Calculated properties

1. orthorhombic Ag<sub>2</sub>Ca<sub>3</sub>Ga<sub>9</sub> in Immm: r²SCAN absorption of a small sphere in water (400 to 700 nm) 11 μm²/μm³, absorption of a small sphere in water (700 to 1350 nm) 4.1 μm²/μm³
2. tetragonal Al<sub>2</sub>CaRh<sub>2</sub> in P4/nmm: r²SCAN absorption of a small sphere in water (400 to 700 nm) 20 μm²/μm³, absorption of a small sphere in water (700 to 1350 nm) 5.1 μm²/μm³
3. tetragonal BaGaMg<sub>2</sub> in P4/nmm: r²SCAN absorption of a small sphere in water (400 to 700 nm) 21 μm²/μm³, absorption of a small sphere in water (700 to 1350 nm) 4.8 μm²/μm³
4. tetragonal MgPt<sub>5</sub>Sb in P4/mmm: r²SCAN absorption of a small sphere in water (400 to 700 nm) 11 μm²/μm³, absorption of a small sphere in water (700 to 1350 nm) 3.0 μm²/μm³
5. tetragonal BInScZr<sub>2</sub> in P4/mmm: r²SCAN absorption of a small sphere in water (400 to 700 nm) 9.9 μm²/μm³, absorption of a small sphere in water (700 to 1350 nm) 2.8 μm²/μm³
6. orthorhombic Al<sub>2</sub>Y<sub>3</sub>Zn<sub>9</sub> in Immm: r²SCAN absorption of a small sphere in water (400 to 700 nm) 16 μm²/μm³, absorption of a small sphere in water (700 to 1350 nm) 4.9 μm²/μm³
7. monoclinic Al<sub>2</sub>Au<sub>6</sub>In<sub>2</sub>Sr in C2/m: r²SCAN absorption of a small sphere in water (400 to 700 nm) 16 μm²/μm³, absorption of a small sphere in water (700 to 1350 nm) 3.4 μm²/μm³
8. orthorhombic Ga<sub>2</sub>Sn<sub>2</sub>Y in Cmcm: r²SCAN absorption of a small sphere in water (400 to 700 nm) 8.6 μm²/μm³, absorption of a small sphere in water (700 to 1350 nm) 2.2 μm²/μm³
9. hexagonal Pt<sub>2</sub>SrZn<sub>3</sub> in P6/mmm: r²SCAN absorption of a small sphere in water (400 to 700 nm) 31 μm²/μm³, absorption of a small sphere in water (700 to 1350 nm) 4.5 μm²/μm³
10. α-BiMn: r²SCAN absorption of a small sphere in water (400 to 700 nm) 19 μm²/μm³, absorption of a small sphere in water (700 to 1350 nm) 7.6 μm²/μm³
11. tetragonal Hf<sub>4</sub>MoPd<sub>3</sub> in P4/mmm: r²SCAN absorption of a small sphere in water (400 to 700 nm) 21 μm²/μm³, absorption of a small sphere in water (700 to 1350 nm) 5.9 μm²/μm³
12. hexagonal Ag<sub>2</sub>Mg<sub>3</sub>Y in P6/mmm: r²SCAN absorption of a small sphere in water (400 to 700 nm) 24 μm²/μm³, absorption of a small sphere in water (700 to 1350 nm) 5.3 μm²/μm³